Simulation summary

[HSE06] Fe11O16 in Pm: maximum atomic magnetic moment μ_max = 3.95 μ_B, magnetization = 0.94 T, ferromagnetic stabilization energy relative to the lowest competing magnetic order = -167 meV per magnetic atom
[r²SCAN+U] Ce2Br5F2 in Cmmm, #65: site-projected magnetic moment of Ce = 0.55 μ_B
[r²SCAN] Ca4CuAgN2 in Amm2, #38: lightness in the CIE L*a*b* color space = 71, a* (CIELAB colour) = 5, b* value = -3, chroma (C*_ab) = 6
[r²SCAN] BaF2 in P-62m, #189: crystallographic density D_x = 5.466 g cm⁻³, avg. NN distance r_NN = 2.664 Å, cell length a = 6.813 Å, cell parameter along the c axis = 3.975 Å, shortest interatomic distance involving Ba = 2.572 Å; vs experiment: BaF2 (Fm-3m): density = 4.89 g/cm³ (printed as specific gravity)
[r²SCAN with HSE06 band edges] C49-TiSi2 on SiGe(001): electron injection barrier = 0.65 eV, hole injection barrier = 0.39 eV
[r²SCAN with spin–orbit coupling] orthorhombic CsPbBr3 in Pnma, #62, electron carriers: peak thermoelectric power factor per relaxation time at 300 K = 8.5 ×10¹⁰ W/(m K² s), peak thermoelectric power factor per relaxation time at 600 K = 16 ×10¹⁰ W/(m K² s), peak thermoelectric power factor per relaxation time at 900 K = 21 ×10¹⁰ W/(m K² s)
[HSE06 with spin–orbit coupling] PbZrO4 in I41/a, #88, electron carriers: thermopower at 600 K for a doping level of 1e+18 cm⁻³ = -479 uV/K, thermopower at 600 K for a doping level of 1e+19 cm⁻³ = -285 uV/K, thermopower at 600 K for a doping level of 1e+20 cm⁻³ = -116 uV/K
[r²SCAN] NbRh2Pt in P4/mmm, #123: volume-normalized absorption cross section of a small nanosphere in water (400–700 nm) = 6.0 μm²/μm³, volume-normalized absorption cross section of a small nanosphere in water (700–1350 nm) = 2.4 μm²/μm³